First-principles data

| formula | space group | case | functional | result |
|---|---|---|---|---|
| Pd5SbSe | P4/mmm | (001) surface | RPBE | adsorption energy of O by RPBE 2.535 eV; adsorption energy of OOH by RPBE 4.35 eV; adsorption energy of O less that of OOH by RPBE -1.82 eV |
| full-Heusler Co$_2$FeAl(110) | - | - | RPBE | adsorption energy of O by RPBE -0.45 eV |
| rammelsbergite (nickel diarsenide) | - | (101) surface | RPBE | adsorption energy of O by RPBE 1.588 eV; adsorption energy of OOH by RPBE 3.88 eV; adsorption energy of O less that of OOH by RPBE -2.30 eV |